NiRuSc2 [P4/mmm, tetragonal] by AM05 -> cell volume (4 atoms) 62.39 Å³
Na4CuI5 [R-3m] by PBEsol -> cell volume (hexagonal axes) 904.2 Å³, number of atoms in the cell 30
CaO6SrZr2 [Imm2, orthorhombic] by LDA -> cell volume 258.6 Å³, number of formula units Z 2
cubic SrTiO3 [Pm-3m] by LAK -> cell volume 61.24 Å³, number of formula units Z 1
BaLa [P-6m2] by PBEsol -> cell volume (Z = 1) 84.49 Å³
Hf3O [P-31c] by r2SCAN -> cell volume (16 atoms) 271.5 Å³
Sn3Si7 [I-4m2] by HISS -> cell volume 473.1 Å³, number of atoms in the cell 20
C3H5NO2SZn [P212121, orthorhombic] by r2SCAN+rVV10 -> cell volume 484.6 Å³, number of formula units Z 4